| Crystal | Symmetry | System | Method | Remark | Result |
|---|---|---|---|---|---|
| Sc3Ag2 | P-3m1 | - | PET-OMat-S (machine-learned potential) | - | lowest zone-centre optic mode frequency (negative when imaginary) 88.66 cm^-1 |
| beta-O2Pb | P4_2/mnm | uniaxially strained by -0.75% along [100] | PBEsol | - | lowest zone-centre optic mode frequency (negative when imaginary) -27.51 cm^-1 |
| MnAl2Si | P63/mmc | - | PBEsol | - | lowest zone-centre optic mode frequency (negative when imaginary) 155.1 cm^-1 |
| MgMn2Au3 | P4/mmm | - | r²SCAN | not the ground state | lowest zone-centre optic mode frequency (negative when imaginary) 58.44 cm^-1 |
| AlCuMg | P-62m | - | PBEsol | - | lowest zone-centre optic mode frequency (negative when imaginary) 118.1 cm^-1; basal-plane resistivity due to electron-phonon scattering at 300 K 9.796 uOhm cm; phonon resistivity ρ_ph parallel to c at T = 300 K 7.772 uOhm cm; electron-phonon coupling constant λ 0.375; mean free path of electrons at 300 K 11.76 nm |
| O4ScTa | I4_1/a | - | PBEsol | - | lowest zone-centre optic mode frequency (negative when imaginary) 73.50 cm^-1; one-third of the trace of the high-frequency dielectric tensor 5.431; zero-frequency electronic refractive index (directional average) 2.330; Δn (n_e − n_o) -0.111 |
| AsAuCs2 | Cmcm | +1.5% (001) biaxial strain, out-of-plane dimension fixed | PBEsol | - | lowest zone-centre optic mode frequency (negative when imaginary) 31.36 cm^-1 |
| As2Ga3N | P3m1 | - | LDA | - | lowest zone-centre optic mode frequency (negative when imaginary) 52.81 cm^-1 |